Calculated properties

1. monoclinic AlWO4 (No. 12): Boltzmann equation in r²SCAN+U proportion of κ_lat due to intermode phonon tunnelling at 300 K (Boltzmann transport, r²SCAN+U) 1.47 %, lattice thermal conductivity anisotropy κ_max/κ_min at 300 K (r2SCAN+U, BTE) 2.36, lowest directional κL at 300 K (r2SCAN+U, phonon BTE) 18.73 W/m-K, average phonon linewidth-to-frequency ratio at 300 K from the Boltzmann transport equation with r2SCAN+U 0.87 %, r2SCAN+U BTE lattice thermal conductivity κ_lat at 300 K, averaged over x, y and z 32.29 W/m-K